When CoNb$_{2}$(P$_{2}$O$_{7}$)$_{3}$ (space group P2$_{1}$/c) is calculated with r2SCAN+U, the site moments (Co) is 2.65 μB.